First-principles data

Mg5MnRh6 [Cmmm] | r²SCAN | mean Bader basin volume V_Bader of Mg 5.1 Å3 | mean Bader basin volume V_Bader of Mn 11.0 Å3 | mean Bader basin volume V_Bader of Rh 23.0 Å3
Cs2U2W2O13 [P-1] | r²SCAN | mean Bader basin volume V_Bader of Cs 37.5 Å3 | mean Bader basin volume V_Bader of U 14.3 Å3 | mean Bader basin volume V_Bader of W 10.4 Å3 | mean Bader basin volume V_Bader of O 16.6 Å3
BaBi2CoO2(PO4)2 [P21/c] | r²SCAN+U | mean Bader basin volume V_Bader of Ba 23.9 Å3 | mean Bader basin volume V_Bader of Bi 18.5 Å3 | mean Bader basin volume V_Bader of Co 9.2 Å3 | mean Bader basin volume V_Bader of P 2.8 Å3 | mean Bader basin volume V_Bader of O 14.5 Å3
C9H5ClFNO2S [P2_1/c] | r²SCAN+rVV10 | mean Bader basin volume V_Bader of F 14.9 Å3